{"formula": "VH4", "sg": "Cccm", "xc": "PBEsol+DMFT", "γ [mJ/(mol K²)]": 7.480}
{"formula": "D022 Pt3V", "case": "+2.4% biaxial strain in the (001) plane, other dimensions held", "xc": "PBEsol+DMFT", "γ [mJ/(mol K²)]": 16.164}
{"formula": "CV2", "sg": "P-3m1", "xc": "PBEsol+DMFT", "γ [mJ/(mol K²)]": 3.069, "experiment": "VC0.5 (alloy, orthorhombic, Pbcn): Sommerfeld coefficient 2.27 mJ/(mol K²)"}
{"formula": "Sn2Mn3", "sg": "R-3m", "xc": "PBEsol+DMFT", "remark": "not the ground state", "γ [mJ/(mol K²)]": 61.55}